First-principles data

r2SCAN+rVV10 predicts that TlCoPt₃O₈ (R3̄m) has a net moment per formula unit of 0.00 μB.
DFT (PBEsol) predicts that BaMn₂Si₂ (I4/mmm) has a total magnetic moment per formula unit of 0.00 μB.